Calculated properties

1. orthorhombic Si2Te (Cmcm): r2SCAN+rVV10 cell volume V (12 atoms) 310.8 Å³
2. orthorhombic BaCaTi2O6 (barium calcium titanium oxide) (Pmc21): r2SCAN volume of the conventional unit cell (20 atoms) 244.6 Å³